r2SCAN+rVV10 gives MnCrSe2Br (Pnma, #62) a unit cell volume (Z = 4) of 445.2 Å³. HSEsol predicts that Pd5Cd (P2/m, #10) has a unit cell volume (6 atoms) of 90.15 Å³. MS2 predicts that IrRh2 (I4/mmm) has a unit cell volume of 81.74 Å³ and a number of formula units Z of 2. r²SCAN gives GeSi3O8 (C2/m) a unit cell volume of 196.0 Å³ and a number of formula units Z of 2. mBEEF predicts that PbCd4Te2Se3 (Cm, #8) has a unit cell volume of 669.2 Å³ and a number of formula units Z of 2. GGA-PBEsol predicts that La3AgO6 (P2/m, #10) has a unit cell volume (Z = 1) of 150.6 Å³. MACE-MPA-0 (machine-learned potential) gives SrTaNO2 (Ima2, #46) a unit cell volume of 267.5 Å³ and a number of atoms in the cell of 20. r²SCAN predicts that Sn3WO6 (P1) has a unit cell volume of 439.6 Å³ and a number of formula units Z of 2. r2SCAN+rVV10 gives SbAsTeSe2 (Cm, #8) a unit cell volume of 558.8 Å³ and a number of atoms in the cell of 20. GGA-PBE predicts that LiTaS3 (R3c) has a unit cell volume (hexagonal axes, Z = 6) of 580.3 Å³. PET-OMat-S (machine-learned potential) predicts that La2S2Te (Immm, #71) has a unit cell volume (10 atoms) of 362.0 Å³. PET-MAD-S 1.6 (machine-learned potential) gives wurtzite beryllium oxide (P6_3mc, #186) a unit cell volume (4 atoms) of 27.39 Å³. r2SCAN+rVV10 predicts that TaNb3As2P2 (Cm, #8) has a unit cell volume of 267.9 Å³ and a number of formula units Z of 2. r²SCAN predicts that FeB2 (iron diboride) (Pmmn, #59) has a unit cell volume (Z = 2) of 45.35 Å³ and a volume per atom of 7.559 Å³. EAM (force field) gives Ti5Mo3 (Im-3m, #229) a unit cell volume (Z = 2) of 267.3 Å³. r²SCAN predicts that Tl2Rh2US6 (C2/m, #12) has a unit cell volume of 510.0 Å³ and a number of atoms in the cell of 22.